Simulation summary

According to DFT-r2SCAN, TiFeNiIr in Pmmm has a magnetic moment of 0.67 μ_B/atom.
According to r2SCAN+U, Na$_2$NiPuO$_6$ in P2$_1$/c has a magnetic moment of 0.20 μ_B/atom.
According to revPBE+D3, Mn$_3$Sn in P6$_3$/mmc (remark: in its own antiferromagnetic order) has a magnetic moment of 0.00 μ_B/atom.
At the DFT-r2SCAN level, AgCrTiS$_4$ in I2$_1$2$_1$2$_1$ shows a magnetic moment of 0.00 μ_B/atom.
At the revPBE level, rock-salt VO (remark: in its own antiferromagnetic order) shows a magnetic moment of 0.00 μ_B/atom.
According to DFT-r2SCAN, La4SnGeO in Cmcm has a magnetic moment of 0.20 μ_B/atom.
At the DFT-r2SCAN level, Ba2CuPtO6 in P-3m1 shows a magnetic moment of 0.00 μ_B/atom.
According to DFT-r2SCAN, KZnGa$_3$P$_4$ in R3m has a magnetic moment of 0.00 μ_B/atom.
According to DFT-r2SCAN, Ba$_2$CaPuO$_6$ in C2/m has a magnetic moment of 0.00 μ_B/atom.
At the DFT-HSE06 level, pyrochlore Y$_2$Zr$_2$O$_7$ shows a magnetic moment of 0.00 μ_B/atom.
At the DFT-PBEsol level, MnFePd$_2$Ni$_4$ in P4/mmm shows a magnetic moment of 1.23 μ_B/atom.
At the LDA (VWN) level, Fe$_2$In$_3$ in P$\bar{3}$m1 shows a magnetic moment of 0.85 μ_B/atom.
At the DFT-PBEsol level, Ru2WGa in Fm-3m shows a magnetic moment of 0.00 μ_B/atom.
At the DFT-r2SCAN level, BaZr$_9$C$_6$O$_6$ in C2/m shows a magnetic moment of 0.00 μ_B/atom.
According to OFR2, Ti$_2$GaZn$_3$ in R$\bar{3}$m has a magnetic moment of 0.36 μ_B/atom.
According to HSEsol, IrZn$_{15}$Sn$_{16}$Sb$_{32}$ in P$\bar{4}$ has a magnetic moment of 0.00 μ_B/atom.